| crystal | space group | system | functional | remark | transition level above valence band (+1/0) [eV] | transition level below conduction band (+1/0) [eV] | transition level above valence band (0/-1) [eV] | transition level below conduction band (0/-1) [eV] | transition level above valence band (-1/-2) [eV] | transition level below conduction band (-1/-2) [eV] |
|---|---|---|---|---|---|---|---|---|---|---|
| Cs2C2O4 | P21/c | C-site vacancy (VC), 4e site (0.33, 0.61, 0.67) | HSE06 hybrid DFT | further charges may be stable | 1.04 | 4.87 | 2.80 | 3.11 | 4.53 | 1.38 |